At the r²SCAN+D3(BJ) level, Bi1 Sb5 Se9 (Cm) shows a conventional cell volume of 823.1 Å³ and a number of atoms in the cell of 30. At the SevenNet-l3i5 (machine-learned potential) level, C4 Si1 Ta2 Ti1 (R3m) shows a conventional cell volume (hexagonal axes) of 248.3 Å³, a number of atoms in the cell of 24 and a volume per atom of 10.35 Å³. At the HSE06 level, Cd1 La1 Mg4 (P4/mmm) shows a conventional cell volume of 150.8 Å³ and a number of atoms in the cell of 6. At the r²SCAN+U level, Ni1 O2 Pt1 (R-3m) shows a conventional cell volume (hexagonal axes) of 130.0 Å³ and a number of atoms in the cell of 12. At the HSE06 level, Ba2 Cl1 Cu1 O2 (R-3m) shows a conventional cell volume (hexagonal axes) of 451.8 Å³ and a number of atoms in the cell of 18. At the SCAN+rVV10 level, Ag1 In1 Mg1 S3 (Cm) shows a conventional cell volume of 281.9 Å³, a number of formula units Z of 2 and a volume per atom of 23.49 Å³. At the optB88-vdW level, sellaite (MgF2) shows a conventional cell volume of 66.60 Å³, a number of atoms in the cell of 6 and a volume per atom of 11.10 Å³. According to r2SCAN, CrMn2Ru (Fm-3m) has a conventional cell volume (16 atoms) of 220.0 Å³. According to PBE, ordered Ge0.4Si0.6 (Cm) has a conventional cell volume (20 atoms) of 435.2 Å³. According to PBEsol, InAlPAs (Pmm2) has a conventional cell volume of 192.4 Å³ and a number of formula units Z of 2. According to WC, Al3 Cu2 Pd1 Sc1 Zr2 (Amm2) has a conventional cell volume of 300.3 Å³, a number of atoms in the cell of 18 and a volume per atom of 16.68 Å³. According to PBEsol, Cs3RbPt2Bi4 (Amm2) has a conventional cell volume of 774.0 Å³, a number of atoms in the cell of 20 and a volume per atom of 38.70 Å³. At the HSE06+D3 level, O2 W1 (P63/mmc) shows a conventional cell volume of 66.12 Å³, a number of formula units Z of 2 and a volume per atom of 11.02 Å³. According to r2SCAN, Na5GaGe2 (P21/m) has a conventional cell volume (16 atoms) of 420.5 Å³. According to PBEsol, In3 Lu6 N2 P1 (C2/m) has a conventional cell volume of 486.6 Å³ and a number of atoms in the cell of 24. According to HSE06, Li1 Rh1 Sb1 Sc1 (F-43m) has a conventional cell volume (Z = 4) of 260.0 Å³. According to optB86b-vdW, α-AgGaO2 (R-3m) has a conventional cell volume (hexagonal axes) of 146.2 Å³ and a number of formula units Z of 3. According to rVV10, CuAg2Sn3Sb3 (R3) (remark: doubtful: it relaxed to a cell whose proportions differ from the given one's by over 8%) has a conventional cell volume (hexagonal axes) of 713.3 Å³ and a number of formula units Z of 3. According to r²SCAN+rVV10, Fe2 Ga2 Te5 (C2) has a conventional cell volume of 1063 Å³, a number of atoms in the cell of 36 and a volume per atom of 29.53 Å³. At the r2SCAN level, defect chalcopyrite HgGa2Se4 (I-4) shows a conventional cell volume (Z = 2) of 365.8 Å³. According to r²SCAN+rVV10, In2 Se3 (R3m) has a conventional cell volume (hexagonal axes, Z = 3) of 409.5 Å³. According to PBEsol, Ba1 Co3 Cu2 (P6/mmm) has a conventional cell volume (6 atoms) of 89.88 Å³ and a volume per atom of 14.98 Å³. At the r²SCAN+D3(BJ) level, Cs2 F6 Rb1 W1 (Fm-3m) shows a conventional cell volume of 815.9 Å³, a number of atoms in the cell of 40 and a volume per atom of 20.40 Å³. According to r2SCAN, Ga6 Y1 (P4/nbm) has a conventional cell volume of 263.8 Å³ and a number of atoms in the cell of 14.